DFT results

[DFT-r2SCAN] D022 HfGa₃ in I4/mmm, No. 139: unit cell volume = 134.4 Å³, number of formula units Z = 2
[r2SCAN+rVV10] InAlNbTe₅ in P1̄, No. 2: unit cell volume = 2080 Å³, number of atoms in the cell = 64, volume per atom = 32.50 Å³
[PET-MAD-S 1.6+D3(BJ) (machine-learned potential)] CaTiF6 in Fm-3m: volume of the unit cell (32 atoms) = 555.7 Å³
[DFT-r2SCAN] MgZn2-type KAu₂: volume of the unit cell = 273.6 Å³, number of atoms in the cell = 12, volume per atom = 22.80 Å³
[r2SCAN+rVV10] BaIr₂P₂ in I4/mmm, No. 139: cell volume = 197.2 Å³, number of atoms in the cell = 10
[r2SCAN+D3(BJ)] Bi₃SbS₆ in Cm, No. 8: unit cell volume (Z = 2) = 515.8 Å³
[r2SCAN+D3(BJ)] MoTe₂ (molybdenum ditelluride) in P2₁/m, No. 11: cell volume V = 308.7 Å³, number of atoms in the cell = 12, volume per atom = 25.72 Å³
[DFT-r2SCAN] HfWGa in Imma, No. 74: volume of the unit cell = 208.0 Å³, number of formula units Z = 4
[DFT-r2SCAN] Fe4CoIr7 in P-3m1: volume of the conventional unit cell (Z = 1) = 160.7 Å³, volume per atom = 13.39 Å³
[Stillinger-Weber (force field)] Zn₂STe in P3m1, No. 156: unit cell volume = 97.11 Å³, number of formula units Z = 1, volume per atom = 24.28 Å³
[PET-OMAD-S+D3(BJ) (machine-learned potential)] WSSe in P3m1, No. 156: unit cell volume (Z = 4) = 211.8 Å³, volume per atom = 17.65 Å³
[DFT-r2SCAN] ZrCrFe in Amm2, No. 38: volume of the conventional unit cell (Z = 8) = 371.8 Å³